formula & space group & method & plasma frequency [eV] & rms Fermi velocity [×10⁵ m/s] & resistivity times mean free path [×10⁻¹⁶ Ω m²] & lowest plasma frequency [eV] & highest plasma frequency [eV] & resistivity times mean free path along best axis [×10⁻¹⁶ Ω m²] \\
\hline
monoclinic FeTaSe3 & P2_1/m & r²SCAN+rVV10 & 0.61 & 1.93 & 291 & 0.26 & 0.86 & 162 \\
monoclinic La3Pd2Cu4 & C2/m & r²SCAN & 4.03 & 4.39 & 14.5 & 3.41 & 4.35 & 12.5 \\